Computed values

HSE06 predicts that Cl<sub>5</sub>CoKSr in C2/c has a largest unsigned sphere-projected magnetic moment among cobalt sites of 2.61 Bohr magnetons. HSE06 predicts that Ag<sub>2</sub>F<sub>8</sub>IrPd in P-1 has a largest unsigned sphere-projected magnetic moment among iridium sites of 0.52 Bohr magnetons. HSE06 predicts that BrCl<sub>2</sub>CrK in P4/mmm has a largest unsigned sphere-projected magnetic moment among chromium sites of 3.50 Bohr magnetons. HSE06 predicts that FeIrO<sub>6</sub>Rb in C2 has a largest unsigned sphere-projected magnetic moment among iron sites of 3.22 Bohr magnetons, a largest unsigned sphere-projected magnetic moment among iridium sites of 0.67 Bohr magnetons and a largest unsigned sphere-projected magnetic moment among oxygen sites of 0.11 Bohr magnetons. HSE06 predicts that AgCuO<sub>4</sub>Rh in Imma has a largest unsigned sphere-projected magnetic moment among rhodium sites of 0.60 Bohr magnetons, a largest unsigned sphere-projected magnetic moment among copper sites of 0.56 Bohr magnetons, a largest unsigned sphere-projected magnetic moment among oxygen sites of 0.26 Bohr magnetons and a largest unsigned sphere-projected magnetic moment among silver sites of 0.19 Bohr magnetons. HSE06 gives CoGa<sub>3</sub>Na<sub>3</sub>O<sub>8</sub> in R-3m a largest unsigned sphere-projected magnetic moment among cobalt sites of 1.08 Bohr magnetons. HSE06 predicts that Ni<sub>9</sub>O<sub>10</sub> in P-1 has a largest unsigned sphere-projected magnetic moment among nickel sites of 1.68 Bohr magnetons. HSE06 predicts that Ni2AlO4 in Imma has a largest unsigned sphere-projected magnetic moment among nickel sites of 1.66 Bohr magnetons.